Q: What does GGA-PBEsol give for TiNbGe (P3m1)?
A: The lowest optical phonon at the zone centre (negative if imaginary) is 88.25 cm⁻¹.

Task: estimate the PET-OMat-S (machine-learned potential) result for TiTaCu<sub>2</sub> (Pmmm).
Answer: lowest optical phonon at the zone centre (negative if imaginary) 101.5 cm⁻¹

Q: What does PET-MAD-S 1.6 (machine-learned potential) give for TaZr<sub>2</sub>NbN<sub>4</sub> (P-6m2)?
A: The lowest optical phonon at the zone centre (negative if imaginary) is 106.9 cm⁻¹.

Q: What does Stillinger-Weber (force field) give for CdHgSTe (R3m)?
A: The lowest optical phonon at the zone centre (negative if imaginary) is 55.76 cm⁻¹.